Q: What does r²SCAN give for CaYPd (I4mm)?
A: The cell volume V is 164.0 Å³, the number of formula units Z is 2 and the volume per atom is 27.34 Å³.

Q: What does r²SCAN give for Ir6NiRu (Cmmm)?
A: The cell volume V (Z = 2) is 220.8 Å³.

Task: estimate the GGA-PBEsol result for Pb3Si13 (R3m).
Answer: cell volume V (hexagonal axes, Z = 3) 1107 Å³

Q: What does r2SCAN50 give for CsYHgSe3 (Cmcm)?
A: The cell volume V is 755.3 Å³, the number of formula units Z is 4 and the volume per atom is 31.47 Å³.

Task: estimate the PET-OMAD-S (machine-learned potential) result for Hg3Zn3Se4Te2 (P3m1).
Answer: cell volume V 328.4 Å³, number of atoms in the cell 12 and volume per atom 27.37 Å³

Task: estimate the SevenNet-0 (machine-learned potential) result for WNbC2 (R-3m).
Answer: cell volume V (hexagonal axes) 131.8 Å³, number of atoms in the cell 12 and volume per atom 10.99 Å³

Task: estimate the r²SCAN result for SrCu2GaS4 (I-42m).
Answer: cell volume V (Z = 2) 316.6 Å³ and volume per atom 19.79 Å³

Task: estimate the PET-MAD-S 1.6 (machine-learned potential) result for B3AlP3As (P3m1).
Answer: cell volume V 112.9 Å³, number of formula units Z 1 and volume per atom 14.11 Å³

Task: estimate the GGA-PBEsol result for CoPdNi2Ge4 (Pm).
Answer: cell volume V (Z = 1) 109.6 Å³ and volume per atom 13.70 Å³

Q: What does GGA-PBEsol give for Hg2Zn4TeSSe4 (C2)?
A: The cell volume V is 591.3 Å³, the number of formula units Z is 2 and the volume per atom is 24.64 Å³.

Q: What does SevenNet-l3i5 (machine-learned potential) give for Pb2ZrTiO6 (P4mm)?
A: The cell volume V is 143.5 Å³, the number of atoms in the cell is 10 and the volume per atom is 14.35 Å³.

Q: What does GGA-PBEsol give for Pt2CoPdGe2Si2 (Pm)?
A: The cell volume V is 116.2 Å³ and the number of formula units Z is 1.

Q: What does optB86b-vdW give for Sr2Al (C2/m)?
A: The cell volume V is 487.7 Å³ and the number of atoms in the cell is 12.

Q: What does r²SCAN give for Y5CuTe4 (I4/m)?
A: The cell volume V (Z = 2) is 569.0 Å³ and the volume per atom is 28.45 Å³.

Q: What does r²SCAN give for Sc3PTe2 (I4/mmm)?
A: The cell volume V is 282.3 Å³ and the number of formula units Z is 2.

Q: What does r²SCAN give for FeRh3Sb8 (P2/m)?
A: The cell volume V is 266.3 Å³ and the number of formula units Z is 1.